According to r2SCAN, SrTiSb₂O₈ (space group C2/c, monoclinic) has a conventional cell volume (48 atoms) of 723.7 Å³ and a volume per atom of 15.08 Å³.

According to r2SCAN, Zr4SeS (space group P4mm) has a conventional cell volume (6 atoms) of 124.9 Å³.

At the r2SCAN level, Sn₅B₂O₁₃ (space group P2, monoclinic) shows a conventional cell volume (Z = 2) of 462.4 Å³ and a volume per atom of 11.56 Å³.

According to r2SCAN, MgZr5In3 (space group P63/mcm) has a conventional cell volume of 399.2 Å³ and a number of atoms in the cell of 18.

According to PBEsol, BaCuSeO6 (space group P312) has a conventional cell volume (Z = 1) of 122.6 Å³.

At the r2SCAN level, inverse spinel Mg2SnO4 (space group Imma) shows a conventional cell volume (Z = 4) of 323.1 Å³.

At the r2SCAN level, the indium cadmium telluride In₂CdTe₂ (space group P2₁/m, monoclinic) shows a conventional cell volume (Z = 2) of 313.5 Å³.

According to r2SCAN+rVV10, the zirconium copper antimonide Zr₂CuSb₃ (space group P2₁/m, monoclinic) has a conventional cell volume of 267.2 Å³, a number of formula units Z of 2 and a volume per atom of 22.27 Å³.

According to MACE-MPA-0 (machine-learned potential), the lead titanium manganese oxide Pb₂TiMnO₆ (space group P4/mmm, tetragonal) has a conventional cell volume of 123.4 Å³ and a number of formula units Z of 1.

According to PBE, 4H-germanium (space group P6₃/mmc, hexagonal) has a conventional cell volume (8 atoms) of 191.8 Å³.

At the PBEsol level, the indium aluminum phosphide In₃Al₂P₅ (space group I4̄m2, tetragonal) shows a conventional cell volume of 465.8 Å³ and a number of formula units Z of 2.

At the r2SCAN level, intermetallic CaLi₂ (space group Fd3̄m, cubic) shows a conventional cell volume of 683.1 Å³ and a number of atoms in the cell of 24.

According to HSE06, the mercury bromide HgBr₃ (space group C2, monoclinic) (remark: doubtful: it relaxed to a cell whose proportions differ from the given one's by over 8%) has a conventional cell volume (16 atoms) of 679.2 Å³.

At the PBEsol level, intermetallic CdMnBi₂ (space group P4/nmm, tetragonal) (remark: not the ground state) shows a conventional cell volume (8 atoms) of 191.1 Å³.

At the r2SCAN level, Ca15Ge9O32 (space group P1) shows a conventional cell volume of 810.9 Å³ and a number of atoms in the cell of 56.

At the r2SCAN+rVV10 level, the lithium bismuth sulfide LiBiS₂ (space group I4₁/amd, tetragonal) shows a conventional cell volume (Z = 4) of 340.8 Å³.